Simulation summary

formula & space group & method & Fröhlich polaron constant α of conduction electrons & stabilisation energy of the electron polaron [meV] & electron-polaron mass m$_{pol}$ [mₑ] & mean LO phonon frequency ω$_{LO}$ [meV] \\
\hline
Mg14CdZnO16 & Pmmm & DFT-r2SCAN & 1.74 & 145 & 0.50 & 81 \\